First-principles data

Crystal & Symmetry & Theory & Result \\
\hline
Cu$_{3}$Pt$_{5}$ & No. 1 & r2SCAN meta-GGA & Im ε$_{inter}$ at ħω = 0.5 eV 129; Im ε$_{inter}$ at ħω = 0.75 eV 95; Im ε$_{inter}$ at ħω = 1 eV 77; Im ε$_{inter}$ at ħω = 1.25 eV 57; Im ε$_{inter}$ at ħω = 1.5 eV 40; Im ε$_{inter}$ at ħω = 2 eV 23 \\
Ga$_{2}$RhSc$_{2}$ & No. 127 & r2SCAN meta-GGA & Im ε$_{inter}$ at ħω = 3 eV 14; Im ε$_{inter}$ at ħω = 5 eV 5.7 \\